First-principles data

At the MS2 level, K₂Sn₂S₅ (C2/c, No. 15) shows a cell volume V of 975.2 Å³ and a number of formula units Z of 4.
According to DFT (r2SCAN), TlBi2 (P6/mmm) has a unit cell volume (Z = 1) of 96.12 Å³.
According to PET-OMat-S (machine-learned potential), SnSi₃O₈ (C2/m, No. 12) has a conventional cell volume (24 atoms) of 217.5 Å³.
At the hybrid DFT (HSE06) level, Ti₂Ru₅Ir (Amm2, No. 38) shows a unit-cell volume of 221.5 Å³ and a number of atoms in the cell of 16.
At the DFT (r2SCAN) level, CaNiF₆ (R3̄, No. 148) shows a unit cell volume (hexagonal axes) of 303.9 Å³ and a number of formula units Z of 3.
At the AM05 level, LaGaSe2 (P21) shows a unit cell volume (Z = 2) of 192.7 Å³.
At the DFT (r2SCAN) level, NaGe3P3 (Pmc21) shows a cell volume (14 atoms) of 318.9 Å³ and a volume per atom of 22.78 Å³.
According to r2SCAN+D3(BJ)-ATM, ZrSi2-type hafnium digermanide has a volume of the unit cell of 211.2 Å³ and a number of formula units Z of 4.
According to DFT-PBEsol, GeSiO4 (P312) has a unit-cell volume of 199.6 Å³, a number of atoms in the cell of 12 and a volume per atom of 16.63 Å³.
According to DFT (r2SCAN), ErIn2Ga4 (Cmmm) has a conventional cell volume of 595.8 Å³, a number of atoms in the cell of 28 and a volume per atom of 21.28 Å³.
According to DFT (r2SCAN), TiRhIr (P63/mmc) has a volume of the conventional unit cell of 85.92 Å³ and a number of formula units Z of 2.
At the vdW-DF3-opt2 level, PtTe (R3̄m, No. 166) shows a conventional cell volume (hexagonal axes) of 276.4 Å³, a number of atoms in the cell of 12 and a volume per atom of 23.03 Å³.
At the MACE-MPA-0 (machine-learned potential) level, Ge₂As₂O (Cmc2₁, No. 36) shows a unit-cell volume of 448.2 Å³, a number of formula units Z of 4 and a volume per atom of 22.41 Å³.
At the DFT (r2SCAN) level, hexagonal perovskite BaLa₄Ti₄O₁₅ shows a unit cell volume (Z = 2) of 595.7 Å³.
At the PET-OMat-S (machine-learned potential) level, Pd₅In (R32, No. 155) shows a unit-cell volume (hexagonal axes) of 289.8 Å³ and a number of atoms in the cell of 18.
At the DFT-PBE level, InAlAsP (Pmm2, No. 25) shows a conventional cell volume of 99.34 Å³ and a number of formula units Z of 1.